r2SCAN with HSE06 band edges gives hydrogen in an interstitial position (H_i) in α-CuInSe2 (growth conditions most conducive to defect formation) a formation energy (EF = Eg/2) of 1.47 eV.

r2SCAN+rVV10 predicts that C16H17NO4SZn in P2_1 has an E_above_hull of 194 meV per atom, an E_coh of 4.86 eV/atom and a mass density of 1.63 g/cm³.

r2SCAN+rVV10 with HSE06 band edges predicts that an oxygen-for-bismuth substitution (O_Bi) in Sr3BiN in Pm-3m (growth conditions most conducive to defect formation) has an E_f(q = +1, EF = E_VBM) of 2.08 eV, an E_f(q = 0, EF = E_VBM) of 2.57 eV and an E_f(q = -1, EF = E_VBM) of 3.63 eV.

r2SCAN gives Hf2Zr2Co2In5 in P2/m a bulk modulus B0 of 102 GPa.

r2SCAN+rVV10 predicts that OsInGa(113) surface in Fdd2 (remark: may be polar) has a surface energy γ of 1.52 J/m2.

r2SCAN gives Bi-doped hcp-Co at 600 K a free energy of solute segregation to grain boundaries of -0.628 eV, a solute segregation energy at the strongest trapping site of -0.744 eV and a volume misfit of the solute atom of 13.210 Å³.

PET-OMat-S (machine-learned potential) predicts that HfMoTi2Si4 in Pm has a formation energy of -0.64 eV/atom.

r2SCAN gives KBa3Mn6Ga2As8 in P-3m1 a G of 31 GPa and an E-modulus of 77 GPa.